PBEsol+DMFT predicts that Sn$_{4}$Fe$_{3}$ (C2/m) has an electronic heat capacity coefficient of 131.25 mJ/(mol K²).
PBEsol+DMFT predicts that MoTiSe$_{4}$ (Cmm2) has an electronic heat capacity coefficient of 11.358 mJ/(mol K²).
PBEsol+DMFT gives FeV$_{5}$ (Cmmm) an electronic heat capacity coefficient of 17.718 mJ/(mol K²).
PBEsol+DMFT predicts that Co$_{2}$CdP$_{2}$ (I4/mmm) (biaxially strained by +1.5% in the (100) plane) has an electronic heat capacity coefficient of 13.035 mJ/(mol K²).
PBEsol+DMFT gives CrCdO6I (P-31m) an electronic heat capacity coefficient of 52.506 mJ/(mol K²).
PBEsol+DMFT predicts that the (100) surface of Co2Ni3Cu2 (I4mm) (4.9 Å film) has an electronic heat capacity coefficient of 178.36 mJ/(mol K²).
PBEsol+DMFT predicts that Al$_{3}$Cu$_{3}$PtCo (P4mm) has an electronic heat capacity coefficient of 13.480 mJ/(mol K²).
PBEsol+DMFT predicts that InCo$_{4}$Pt (P$\bar{6}$m2) has an electronic heat capacity coefficient of 90.00 mJ/(mol K²).
PBEsol+DMFT gives the (110) surface of MgCo3Al2 (P4/mmm) (4.0 Å film) an electronic heat capacity coefficient of 59.718 mJ/(mol K²).
PBEsol+DMFT gives Al$_{2}$RhNi (P4/mmm) an electronic heat capacity coefficient of 5.756 mJ/(mol K²).
PBEsol+DMFT gives A15 SnNb$_{3}$ an electronic heat capacity coefficient of 22.608 mJ/(mol K²). Measurements on SnNb3 (Pm-3n) find a Sommerfeld coefficient of 54 mJ/(mol K²) (sintered powder, in 52 kG field, extrapolated to 0 K).
PBEsol+DMFT predicts that Cr2MoVN4 (P3m1, trigonal) (under biaxial strain of +1.6% in the (0001) plane) has an electronic heat capacity coefficient of 17.536 mJ/(mol K²).
PBEsol+DMFT predicts that Hf$_{2}$VSe$_{6}$ (P$\bar{3}$1m) has an electronic heat capacity coefficient of 48.807 mJ/(mol K²).
PBEsol+DMFT predicts that Zn3CuS4 (P-43m) (+3% uniaxial strain along [111], other dimensions held) has an electronic heat capacity coefficient of 8.248 mJ/(mol K²).
PBEsol+DMFT predicts that Ga$_{5}$AlCo$_{4}$Pt$_{2}$ (I4/mmm) has an electronic heat capacity coefficient of 11.54 mJ/(mol K²).
PBEsol+DMFT gives NiS$_{2}$ (Pnnm) an electronic heat capacity coefficient of 11.022 mJ/(mol K²).
PBEsol+DMFT predicts that an isolated sheet of Ti$_{2}$PSe$_{2}$ has an electronic heat capacity coefficient of 5.260 mJ/(mol K²).
PBEsol+DMFT gives NiVCaAs$_{2}$ (I$\bar{4}$m2) (lattice fixed to that of SrVNiAs$_{2}$) an electronic heat capacity coefficient of 35.985 mJ/(mol K²).
PBEsol+DMFT predicts that Ni$_{4}$La$_{2}$P$_{3}$ (I$\bar{4}$m2) has an electronic heat capacity coefficient of 6.552 mJ/(mol K²).
PBEsol+DMFT predicts that Cr2O (Pbcn) (on the lattice of Cr2N) has an electronic heat capacity coefficient of 14.676 mJ/(mol K²).
PBEsol+DMFT gives In$_{2}$ZnTi (P4/mmm) (lattice fixed to that of ScZnIn$_{2}$) an electronic heat capacity coefficient of 4.560 mJ/(mol K²).
PBEsol+DMFT predicts that Cu$_{4}$AgPt$_{2}$Ru (R$\bar{3}$m) (biaxially strained by +1% in the (11$\bar{2}$0) plane) has an electronic heat capacity coefficient of 31.176 mJ/(mol K²).
PBEsol+DMFT predicts that V$_{2}$Ta$_{2}$C$_{3}$ (R3m) has an electronic heat capacity coefficient of 9.366 mJ/(mol K²).
PBEsol+DMFT predicts that InFe$_{2}$Nb$_{2}$ (P4/mbm) has an electronic heat capacity coefficient of 15.275 mJ/(mol K²).